Compound, Space group, experiment, Theory, Result
Sr2FeWO6, P21/c, -, PBE, ρ 6.68 g/cm3; energy above the lowest-energy combination of other phases 40 meV per atom; cohesive energy 5.90 eV atom⁻¹; DOS at E_F 0.24 per eV per atom
MgLi2F4, #91, -, r²SCAN, ρ 2.71 g/cm3; cohesive energy 4.64 eV atom⁻¹
Li4Co5O10, C2/m, -, r²SCAN, ρ 5.01 g/cm3; energy above the lowest-energy combination of other phases 10 meV per atom; cohesive energy 4.73 eV atom⁻¹; DOS at E_F 0.24 per eV per atom
ZrB, #63, "ZrB (NaCl type, Fm-3m): density = 6.7 g/cm³ (from X-rays)", r²SCAN, ρ 6.26 g/cm3; cohesive energy 6.67 eV atom⁻¹; DOS at E_F 0.57 per eV per atom
Co2P2O7, #12, -, r2SCAN+U, ρ 4.07 g/cm3; energy above the lowest-energy combination of other phases 8 meV per atom
Ta2Sr2O7, #36, -, PBEsol, ρ 7.07 g/cm3
Cs2PdBi2, Cmcm, -, r²SCAN, ρ 6.28 g/cm3; energy above the lowest-energy combination of other phases -57 meV per atom; cohesive energy 2.52 eV atom⁻¹
ZnMn2B2O6, #18, -, r²SCAN, ρ 4.41 g/cm3; energy above the lowest-energy combination of other phases 28 meV per atom; cohesive energy 5.57 eV atom⁻¹
Co2AgF6, #12, -, r2SCAN+U, ρ 4.91 g/cm3; energy above the lowest-energy combination of other phases 33 meV per atom
Au4Ta, #87, -, r²SCAN, ρ 18.61 g/cm3; energy above the lowest-energy combination of other phases 89 meV per atom; cohesive energy 4.26 eV atom⁻¹; DOS at E_F 0.67 per eV per atom
Au2MnGd, #225, -, r²SCAN, ρ 12.27 g/cm3; cohesive energy 4.10 eV atom⁻¹; DOS at E_F 0.55 per eV per atom
Co4MnY, #65, -, r²SCAN, ρ 7.18 g/cm3; cohesive energy 4.49 eV atom⁻¹; DOS at E_F 0.66 per eV per atom
ZrSr2Cl8, #14, -, r2SCAN+rVV10, ρ 3.07 g/cm3; energy above the lowest-energy combination of other phases 24 meV per atom; cohesive energy 4.41 eV atom⁻¹
ThMnNa3Cl9, #148, -, r2SCAN+U+rVV10, ρ 3.13 g/cm3; energy above the lowest-energy combination of other phases 23 meV per atom
CaIrPtB2, F222, -, r²SCAN, ρ 10.00 g/cm3; cohesive energy 6.16 eV atom⁻¹; DOS at E_F 0.33 per eV per atom
Ni8Co9La2, #166, -, r²SCAN, ρ 8.63 g/cm3; cohesive energy 4.69 eV atom⁻¹; DOS at E_F 0.821 per eV per atom
MnNa2Se2, #72, -, r2SCAN+rVV10, ρ 3.65 g/cm3; cohesive energy 3.40 eV atom⁻¹
ZrCu2F10, #187, -, r²SCAN, ρ 3.87 g/cm3; energy above the lowest-energy combination of other phases 75 meV per atom; cohesive energy 4.22 eV atom⁻¹
Li4NiZnSi2, P-4m2, -, PBE, ρ 3.43 g/cm3; energy above the lowest-energy combination of other phases 6 meV per atom; cohesive energy 3.01 eV atom⁻¹; DOS at E_F 0.30 per eV per atom
MnSc2Se4, Fd-3m, -, r2SCAN+rVV10, ρ 4.51 g/cm3; energy above the lowest-energy combination of other phases 4 meV per atom; cohesive energy 4.92 eV atom⁻¹
Rb(HF)F·H2O, #9, -, r²SCAN, ρ 2.71 g/cm3; energy above the lowest-energy combination of other phases 40 meV per atom; cohesive energy 3.55 eV atom⁻¹
Ta4Ni11, C2/m, -, PBE, ρ 12.08 g/cm3; energy above the lowest-energy combination of other phases 8 meV per atom; cohesive energy 6.01 eV atom⁻¹; DOS at E_F 0.41 per eV per atom
BiAgRb2, #194, -, r2SCAN+rVV10, ρ 5.49 g/cm3; energy above the lowest-energy combination of other phases 91 meV per atom; cohesive energy 2.14 eV atom⁻¹; DOS at E_F 0.03 per eV per atom
BaO2H2, #8, BaO2H2 (phase not stated): density = 4.495 g/cm³ (listed as specific gravity), r2SCAN+rVV10, ρ 4.10 g/cm3; cohesive energy 4.43 eV atom⁻¹